First-principles data

[GGA-PBEsol] Ti2VCu in P4_2/mmc, same cell size and shape as Ti2VAu: lowest zone-center optical phonon frequency (negative if imaginary) = 130.6 cm-1
[r²SCAN] TiCu6Al6 in Immm: incompressibility = 135 GPa
[r2SCAN+rVV10] C20H12Cd3N14S6 in P-1, (110) surface, ending in S (out of CS) over C (out of CS) and CdCN: specific surface energy = 0.16 J m⁻²
[r²SCAN] BiSc4N3 in P63/mmc: intensity reflection coefficient at 450 nm = 26 %, intensity reflection coefficient at 550 nm = 39 %, intensity reflection coefficient at 633 nm = 52 %, intensity reflection coefficient at 650 nm = 56 %
[r2SCAN+rVV10 shifted to the HSE06 gap] Ag(O2)F in Cmcm: refractive index n_a at 589 nm = 2.38, b-axis refractive index at 589 nm = 2.29, refractive index along the c axis at 589 nm = 2.54
[r²SCAN] PbZrO4 in P2/c: atomic volume = 13.1 Å³ per atom
[r²SCAN] K2PaF6 in P4_2/mnm: convex hull distance ΔE_hull = 59 meV per atom, cohesive energy = 5.15 eV per atom, theoretical density = 3.68 g/cc, SOC-corrected formation energy = -3.667 eV per atom
[r2SCAN+rVV10] RbCd2Cl5 in Cmcm: atomic volume = 26.4 Å³ per atom
[r²SCAN] Ag2ZnGeTe2Se2 in P1: atomic volume = 27.6 Å³ per atom
[r2SCAN+rVV10] a-Si0.77Zr0.15B0.08O0.69N0.85 (remark: a learned potential made the glass): harmonic phonon specific heat at 100 K = 0.189 J/g·K, harmonic phonon specific heat at 150 K = 0.321 J/g·K, harmonic phonon specific heat at 200 K = 0.438 J/g·K, harmonic phonon specific heat at 250 K = 0.540 J/g·K, harmonic phonon specific heat at room temperature = 0.625 J/g·K, harmonic phonon specific heat at 400 K = 0.752 J/g·K
[r²SCAN] Zn3HfNbN5 in P21: theoretical density = 6.94 g/cc, decomposition energy ΔE_d (compound minus competing phases) = 21 meV per atom, cohesive energy = 4.94 eV per atom
[r²SCAN] Nb11W5 in Pm-3m (remark: metallic, and in good metals electrons carry most of the heat): K/G = 5.23, longitudinal acoustic velocity = 4.79 km/s, transverse sound velocity = 1.87 km/s, average sound velocity = 2.12 km/s, θ_D = 244 K, minimum lattice contribution to the thermal conductivity = 0.71 W m-1 K-1
[r²SCAN] Co3Se4 in Cmmm: maximum local magnetic moment = 2.18 Bohr magnetons, spontaneous magnetization = 0.00 T, absolute value of the spin polarization at E_F = 0.00 %, energy of the lowest non-ferromagnetic order relative to the ferromagnetic state = -39 meV per magnetic atom
[r²SCAN] RbBe2(BO3)F2 in R-3c: effective hole mass parallel to the ab plane = 2.3 m_0
[r²SCAN] Li3Nb4O12 in P1: 44 component of the elastic stiffness tensor in Voigt notation = 51.0 GPa, 55 component of the elastic stiffness tensor in Voigt notation = 63.1 GPa, 66 component of the elastic stiffness tensor in Voigt notation = 69.4 GPa, 14 component of the elastic stiffness tensor in Voigt notation = 1.2 GPa, 15 component of the elastic stiffness tensor in Voigt notation = -1.1 GPa, 16 component of the elastic stiffness tensor in Voigt notation = -10.5 GPa
[r²SCAN] La6AgAu5 in Immm: atomic volume = 27.0 Å³ per atom
[r²SCAN] ZnZrN2 in I-42d: lowest zone-center optical phonon frequency (negative if imaginary) = 148.1 cm-1, average κ_L at room temperature = 19.82 W m-1 K-1, phonon thermal conductivity perpendicular to the c-axis at room temperature = 19.18 W m-1 K-1, c-axis κ_lat at room temperature = 21.11 W m-1 K-1, directionally averaged lattice thermal conductivity at room temperature without isotope scattering = 20.86 W m-1 K-1
[r²SCAN] Cu2SiSe3 in Cmc21, (010) surface, ending in Cu2SiSe3 over Cu2SiSe3, from the bulk band edges: surface ionization potential = 5.11 eV
[r2SCAN+rVV10] P6/mmm NbB2(10-11) on P63/mmc Zr(0001): interfacial work of separation = 4.24 J m⁻², minimum atom–atom distance between film and substrate = 2.36 Å, contact potential difference = 0.00205 eV
[r2SCAN with HSE06 band edges] AgZnGaS3 in Cm, Ag-on-Zn antisite, in the growth regime where the defect forms most readily: formation energy E_f of the defect with charge +1 for a Fermi level at the top of the valence band = 1.37 eV, formation energy E_f of the defect with charge 0 for a Fermi level at the top of the valence band = 0.49 eV, formation energy E_f of the defect with charge -1 for a Fermi level at the top of the valence band = 1.02 eV
[GGA-PBEsol] ScGe3 in Cmcm: theoretical density = 6.08 g/cc, decomposition energy ΔE_d (compound minus competing phases) = 13 meV per atom, density of states at the Fermi level = 0.34 per eV per atom
[r2SCAN+rVV10] Ba4SnP4 in P42/nmc: average self-force constant of Ba = 60 N/m, average self-force constant of Sn = 185 N/m, average self-force constant of P = 80 N/m
[r²SCAN] Tm15S22 in C2/m: number of 5d electrons per thulium atom in filled states = 1.8, number of 3p electrons per sulfur atom in filled states = 4.7, normalized first moment of the occupied S 3p projected density of states about E_F = -4.24 eV
[optB88-vdW] BaRh2Mg3 in P6/mmm: average DOS within approximately ±0.2 eV of the Fermi level = 0.467 states/eV per atom